DFT results

compound, space group, theory, result
rhombohedral AsSb₂Te₄, #166, rVV10, unit cell volume (hexagonal axes) 674.2 Å³; number of formula units Z 3
trigonal Nb₄S₇Te, #156, rev-vdW-DF2, unit cell volume 240.6 Å³; number of formula units Z 1
tetragonal GeNiRuV, #119, DFT-r2SCAN, unit cell volume (8 atoms) 101.7 Å³; volume per atom 12.71 Å³
tetragonal FrHgLiSe₂, #119, mBEEF, unit cell volume (Z = 2) 301.3 Å³
trigonal Cr₃La₅O₁₈Tc₃, #143, DFT-r2SCAN, unit cell volume (Z = 1) 359.6 Å³
CuO, R3m, SevenNet-0 (machine-learned potential), unit cell volume (hexagonal axes) 209.4 Å³; number of formula units Z 9; volume per atom 11.63 Å³
rhombohedral AuLaO₂, #166, DFT-r2SCAN, unit cell volume (hexagonal axes) 232.7 Å³; number of formula units Z 3; volume per atom 19.39 Å³
La5In2, C2/c, DFT-r2SCAN, unit cell volume (Z = 4) 939.1 Å³; volume per atom 33.54 Å³
tetragonal Cr₂MoN₂Nb, #99, DFT-PBE, unit cell volume (6 atoms) 65.74 Å³; volume per atom 10.96 Å³
rhombohedral N₂ThZn, #166, DFT-r2SCAN, "unit cell volume (hexagonal axes, 12 atoms) 218.9 Å³"
FeTa2Te6, P21/m, r2SCAN+rVV10, unit cell volume (18 atoms) 493.2 Å³
hexagonal GeNi₂, #189, MACE-MPA-0 (machine-learned potential), unit cell volume 107.4 Å³; number of formula units Z 3
monoclinic Br₃ClLi₂Zn, #8, PET-OMAD-S+D3(BJ) (machine-learned potential), unit cell volume 332.8 Å³; number of formula units Z 2
t-Se, -, PBE+D3(BJ), unit cell volume (3 atoms) 73.29 Å³; volume per atom 24.43 Å³
MnS2, P-3m1, r2SCAN+rVV10, unit cell volume (3 atoms) 54.96 Å³
tetragonal CaMgMo₂O₈, #89, DFT-HSE06, unit cell volume 142.2 Å³; number of formula units Z 1; volume per atom 11.85 Å³